{"compound": "a-Se-Ge-S (28 at.% Ge and 10 at.% S, balance Se)", "method": "r2SCAN+rVV10", "remark": "a learned potential made the glass", "vibrational entropy at 300 K [k_B per atom]": 4.67, "zero-point energy [meV/atom]": 30.6}
{"compound": "amorphous C61B19H12N8 at 2.647 g/cm³", "method": "r2SCAN+rVV10", "remark": "a learned potential made the glass; the glass is under strong stress", "vibrational entropy at 300 K [k_B per atom]": 0.594, "zero-point energy [meV/atom]": 178}
{"compound": "a-SiN1.222 (2.714 g/cm3)", "method": "r2SCAN+rVV10", "remark": "a learned potential made the glass", "vibrational entropy at 300 K [k_B per atom]": 1.27, "zero-point energy [meV/atom]": 104}
{"compound": "a-Se-Ge-P (36 at.% Ge and 11 at.% P, balance Se)", "method": "r2SCAN+rVV10", "remark": "a learned potential made the glass", "vibrational entropy at 300 K [k_B per atom]": 4.61, "zero-point energy [meV/atom]": 30.3}
{"compound": "amorphous Sb24S76", "method": "r2SCAN+rVV10", "remark": "a learned potential made the glass", "vibrational entropy at 300 K [k_B per atom]": 4.22, "zero-point energy [meV/atom]": 36.5}
{"compound": "a-S-Se-As (37 at.% Se and 19 at.% As, balance S)", "method": "r2SCAN+rVV10", "remark": "a learned potential made the glass", "vibrational entropy at 300 K [k_B per atom]": 4.59, "zero-point energy [meV/atom]": 33.4}
{"compound": "a-HfAlON (36.8 at.% Hf, 1.9 at.% Al, 30.6 at.% O and 30.6 at.% N)", "method": "r2SCAN+rVV10", "remark": "a learned potential made the glass", "vibrational entropy at 300 K [k_B per atom]": 2.48, "zero-point energy [meV/atom]": 68.6}
{"compound": "amorphous silicon aluminum phosphorus magnesium oxide (Al/(Si+Al+P+Mg) = 0.18, P/(Si+Al+P+Mg) = 0.13, Mg/(Si+Al+P+Mg) = 0.07)", "method": "r2SCAN+rVV10", "remark": "a learned potential made the glass", "vibrational entropy at 300 K [k_B per atom]": 1.74, "zero-point energy [meV/atom]": 102}
{"compound": "a-Si:H (27 at.% H, 2.068 g/cm3)", "method": "r2SCAN+rVV10", "remark": "a learned potential made the glass", "vibrational entropy at 300 K [k_B per atom]": 2.04, "zero-point energy [meV/atom]": 99.1}
{"compound": "a-Si-Te-Ge (36 at.% Te and 27 at.% Ge, balance Si)", "method": "r2SCAN+rVV10", "remark": "a learned potential made the glass", "vibrational entropy at 300 K [k_B per atom]": 4.26, "zero-point energy [meV/atom]": 36.0}
{"compound": "amorphous Si63Al37 oxynitride with 37% N", "method": "r2SCAN+rVV10", "remark": "a learned potential made the glass", "vibrational entropy at 300 K [k_B per atom]": 1.46, "zero-point energy [meV/atom]": 103}
{"compound": "amorphous tantalum hafnium titanium oxide (Hf/(Ta+Hf+Ti) = 0.17, Ti/(Ta+Hf+Ti) = 0.13)", "method": "r2SCAN+rVV10", "remark": "a learned potential made the glass", "vibrational entropy at 300 K [k_B per atom]": 2.42, "zero-point energy [meV/atom]": 71.5}
{"compound": "amorphous Zr-Cu alloy (24 at.% Cu, balance Zr)", "method": "DFT (r2SCAN)", "remark": "a learned potential made the glass", "vibrational entropy at 300 K [k_B per atom]": 4.70, "zero-point energy [meV/atom]": 24.8}
{"compound": "amorphous Ge27As23Se31S19", "method": "r2SCAN+rVV10", "remark": "a learned potential made the glass", "vibrational entropy at 300 K [k_B per atom]": 4.43, "zero-point energy [meV/atom]": 31.9}
{"compound": "amorphous Al63P30Si7 oxide", "method": "r2SCAN+rVV10", "remark": "a learned potential made the glass", "vibrational entropy at 300 K [k_B per atom]": 1.62, "zero-point energy [meV/atom]": 99.2}
{"compound": "amorphous Si15Ge5Se80", "method": "r2SCAN+rVV10", "remark": "a learned potential made the glass", "vibrational entropy at 300 K [k_B per atom]": 4.74, "zero-point energy [meV/atom]": 32.2}